P1 Rh1 S1 (Pmn2_1, no. 31) by DFT-PBEsol -> unit-cell volume (Z = 2) 91.09 Å³
Li2 N2 Ti1 (P-3m1, no. 164) by DFT-r2SCAN -> unit-cell volume 43.70 Å³, number of formula units Z 1, volume per atom 8.740 Å³
Ge1 Si1 Ti1 (Imm2, no. 44) by TPSS -> unit-cell volume 88.03 Å³, number of atoms in the cell 6
C2 Ca1 (P-1, no. 2) by r2SCAN+rVV10 -> unit-cell volume 47.43 Å³, number of formula units Z 1
Ac1 Br1 S1 (P6_3mc, no. 186) by DFT-r2SCAN -> unit-cell volume 411.7 Å³, number of formula units Z 4
Cd2 Hg2 Te5 Zn1 (Cm, no. 8) by r2SCAN+SOC -> unit-cell volume 674.9 Å³, number of formula units Z 2
Mg4 Pd4 Y3 (Immm, no. 71) by DFT-r2SCAN -> unit-cell volume 464.4 Å³, number of atoms in the cell 22
Al3 Ir2 Nb1 (P4/mmm, no. 123) by PET-OMat-S (machine-learned potential) -> unit-cell volume (Z = 1) 88.65 Å³, volume per atom 14.78 Å³
La3 Ni3 Zn1 (Cmcm, no. 63) by DFT-r2SCAN -> unit-cell volume (Z = 4) 588.6 Å³, volume per atom 21.02 Å³
Ti2NAs (R3m) by vdW-DF3-opt1 -> unit-cell volume (hexagonal axes, Z = 3) 152.2 Å³
cubic perovskite CsCdF3 by DFT-PBEsol -> unit-cell volume 89.38 Å³, number of atoms in the cell 5, volume per atom 17.88 Å³
Ni1 Pd2 Pt1 Si4 (P4mm, no. 99) by DFT-PBEsol -> unit-cell volume 107.7 Å³, number of formula units Z 1